Simulation summary

GGA-PBEsol predicts that tetragonal Pb2Fe (P4_2/mnm) (remark: not the ground state) has a unit cell volume (Z = 2) of 141.6 Å³.
r2SCAN+rVV10 predicts that Hg5Re2O10 (P21/c) has a unit cell volume (34 atoms) of 581.4 Å³ and a volume per atom of 17.10 Å³.